HgCl2 (Pnma) | vdW-DF3-opt2 | volume of the unit cell: 322.1 Å³ | number of atoms in the cell: 12 | volume per atom: 26.84 Å³
RuNi (R-3m, #166) | DFT (r2SCAN) | unit-cell volume (hexagonal axes, Z = 3): 73.22 Å³